Calculated properties

Task: estimate the r2SCAN+rVV10 result for Sr<sub>5</sub>Bi<sub>2</sub>Te<sub>2</sub>Se<sub>6</sub> [#164].
Answer: total magnetic moment 0.00 μB per formula unit

Task: estimate the MS1 result for PrMn<sub>2</sub>Si<sub>2</sub> [#139] (remark: other calculations of this phase find no net moment).
Answer: total magnetic moment 5.92 μB per formula unit

Q: What does r2SCAN+U give for CoTiO<sub>3</sub> [#148]?
A: The total magnetic moment is 0.00 μB per formula unit.

Task: estimate the DFT-PBEsol result for LaMnZn<sub>2</sub> [#123] (remark: another spin order may be lower).
Answer: total magnetic moment 3.21 μB per formula unit

Task: estimate the LDA (VWN) result for L10 NiFe [P4/mmm].
Answer: total magnetic moment 3.09 μB per formula unit

Task: estimate the SCAN+rVV10 result for Ru<sub>3</sub>Ag<sub>2</sub>Co<sub>7</sub> [#156] (remark: another spin order may be lower).
Answer: total magnetic moment 12.45 μB per formula unit

Q: What does DFT (r2SCAN) give for Ca<sub>3</sub>IrN [#63]?
A: The total magnetic moment is 0.00 μB per formula unit.

Q: What does DFT (r2SCAN) give for CsCuBrF<sub>2</sub> [#63]?
A: The total magnetic moment is 0.00 μB per formula unit.

Q: What does LAK give for Rb2SiP2 [Ibam]?
A: The total magnetic moment is 0.00 μB per formula unit.

Task: estimate the DFT (r2SCAN) result for CaVO<sub>2</sub>H [#123].
Answer: total magnetic moment 0.00 μB per formula unit

Task: estimate the r2SCAN+rVV10 result for Ge4AsTe5 [Imm2].
Answer: total magnetic moment 0.00 μB per formula unit

Q: What does DFT (LDA) give for MnPtPdNi5 [Pmmm] (remark: another spin order may be lower)?
A: The total magnetic moment is 6.38 μB per formula unit.

Task: estimate the DFT (r2SCAN) result for KTl<sub>7</sub>U<sub>2</sub>O<sub>10</sub> [#1].
Answer: total magnetic moment 0.00 μB per formula unit

Task: estimate the r2SCAN+U result for AgMnPO<sub>4</sub> [#2].
Answer: total magnetic moment 0.00 μB per formula unit

Task: estimate the DFT (r2SCAN) result for ScInO<sub>2</sub> [#166].
Answer: total magnetic moment 0.00 μB per formula unit

Task: estimate the DFT (r2SCAN) result for KCl<sub>3</sub> [#12].
Answer: total magnetic moment 0.00 μB per formula unit

Task: estimate the DFT (r2SCAN) result for PbHfF7 [Pm].
Answer: total magnetic moment 0.00 μB per formula unit

Task: estimate the DFT (r2SCAN) result for Gd<sub>2</sub>CCl [#166] (remark: the magnetic order is undecided).
Answer: total magnetic moment 14.63 μB per formula unit

Task: estimate the r2SCAN+rVV10 result for BaCo [#166].
Answer: total magnetic moment 1.53 μB per formula unit

Task: estimate the DFT (r2SCAN) result for triclinic Li₃CuB₃O₇ [No. 2].
Answer: total magnetic moment 0.00 μB per formula unit

Q: What does DFT (r2SCAN) give for EuCuGa<sub>3</sub> [#107] (remark: not the ground state)?
A: The total magnetic moment is 6.87 μB per formula unit.

Task: estimate the DFT (r2SCAN) result for ScGaO<sub>3</sub> [#194].
Answer: total magnetic moment 0.00 μB per formula unit

Task: estimate the DFT-PBEsol result for Co<sub>2</sub>Pt<sub>3</sub>Ni [#12].
Answer: total magnetic moment 5.24 μB per formula unit

Q: What does DFT (r2SCAN) give for Ag<sub>4</sub>Cu<sub>8</sub>AuP<sub>3</sub>S<sub>16</sub> [#1]?
A: The total magnetic moment is 0.00 μB per formula unit.

Task: estimate the r2SCAN+D3(BJ)-ATM result for K<sub>2</sub>VCl<sub>3</sub>F [#71] (remark: not the ground state).
Answer: total magnetic moment 3.00 μB per formula unit

Q: What does r2SCAN+rVV10 give for CsHf<sub>6</sub>N<sub>8</sub> [#164]?
A: The total magnetic moment is 0.00 μB per formula unit.

Q: What does DFT (r2SCAN) give for LiAlGeO<sub>4</sub> [#82]?
A: The total magnetic moment is 0.00 μB per formula unit.

Q: What does DFT (r2SCAN) give for AcGaO<sub>3</sub> [#221]?
A: The total magnetic moment is 0.00 μB per formula unit.

Task: estimate the r2SCAN+rVV10 result for K<sub>2</sub>BeZnP<sub>2</sub> [#59].
Answer: total magnetic moment 0.00 μB per formula unit

Task: estimate the DFT (r2SCAN) result for Na<sub>4</sub>Hf<sub>5</sub>O<sub>12</sub> [#164].
Answer: total magnetic moment 0.00 μB per formula unit

Q: What does optB86b-vdW give for AgTe3 [Im-3m]?
A: The total magnetic moment is 0.00 μB per formula unit.

Task: estimate the DFT-PBE result for SrAlBS<sub>4</sub> [#125].
Answer: total magnetic moment 0.00 μB per formula unit